First-principles data

[r2SCAN+rVV10 with HSE06 band edges] Ba2TiS4 (space group P21/m), interstitial Ba (remark: further charges may be stable): zero phonon line (hole capture at charge +1) = 2.46 eV, relaxation energy (hole capture at charge +1) = 0.48 eV, mean phonon energy (hole capture at charge +1) = 34 meV, lower bound on the Huang Rhys factor (hole capture at charge +1) = 14.0, classical barrier to nonradiative capture (hole capture at charge +1) = 2.05 eV, emission peak if radiative (hole capture at charge +1) = 1.98 eV
[r2SCAN+rVV10 with HSE06 band edges] In2Te2Se (space group Cc, #9), In vacancy defect (VIn), site 4a at 0 0.09 0: zero phonon line (electron capture at charge +1) = 1.08 eV, relaxation energy (electron capture at charge +1) = 0.55 eV, emission peak if radiative (electron capture at charge +1) = 0.53 eV, emission width at 300 K (electron capture at charge +1) = 0.40 eV